Task: estimate the DFT-PBEsol result for La6MgInC2 in P4/mmm.
Answer: volume of the unit cell (Z = 1) 279.3 Å³

Q: What does PET-OMAD-S (machine-learned potential) give for NiAs-type MoN in P6_3/mmc?
A: The volume of the unit cell (4 atoms) is 39.10 Å³.

Task: estimate the HSE03+SOC result for Ta2Nb in I4/mmm.
Answer: volume of the unit cell (6 atoms) 108.2 Å³ and volume per atom 18.03 Å³

Task: estimate the r²SCAN+D3(BJ)-ATM result for Nb2Ta2CN3 in Pm.
Answer: volume of the unit cell 87.19 Å³, number of formula units Z 1 and volume per atom 10.90 Å³

Q: What does hybrid DFT (HSE06) give for calcite-type FeBO3 in R-3c?
A: The volume of the unit cell (hexagonal axes) is 268.5 Å³ and the number of atoms in the cell is 30.

Q: What does DFT (r2SCAN) give for Ir13O26(O2) in P2/m?
A: The volume of the unit cell is 440.3 Å³, the number of atoms in the cell is 41 and the volume per atom is 10.74 Å³.

Q: What does DFT-PBEsol give for CuPd2In3 in P-3m1?
A: The volume of the unit cell is 101.4 Å³ and the number of formula units Z is 1.

Task: estimate the r²SCAN+U result for KCrVO6 in P-1.
Answer: volume of the unit cell 258.8 Å³ and number of atoms in the cell 18

Task: estimate the DFT (r2SCAN) result for Na3ZnAlO4 in I222.
Answer: volume of the unit cell (Z = 2) 257.8 Å³

Q: What does DFT (LDA) give for Y2SSe2 in R3m?
A: The volume of the unit cell (hexagonal axes, 15 atoms) is 384.1 Å³.

Task: estimate the r²SCAN+rVV10 result for ScAs3Se6 in P2_1/m.
Answer: volume of the unit cell (Z = 2) 499.0 Å³ and volume per atom 24.95 Å³

Q: What does MACE-MPA-0 (machine-learned potential) give for Al2In4SbPAs4 in Cm?
A: The volume of the unit cell (Z = 2) is 666.5 Å³.

Q: What does SevenNet-l3i5 (machine-learned potential) give for In2GaPAs2 in P3m1?
A: The volume of the unit cell is 159.8 Å³ and the number of formula units Z is 1.

Q: What does DFT (r2SCAN) give for Ti10Ge3As3 in P-62m?
A: The volume of the unit cell is 254.4 Å³, the number of formula units Z is 1 and the volume per atom is 15.90 Å³.

Task: estimate the r²SCAN+U result for Cu2NiMn3O8 in C2/m.
Answer: volume of the unit cell 331.5 Å³, number of formula units Z 2 and volume per atom 11.84 Å³

Q: What does DFT-PBEsol give for rhombohedral Bi2Te3 in R-3m?
A: The volume of the unit cell (hexagonal axes, Z = 3) is 486.4 Å³.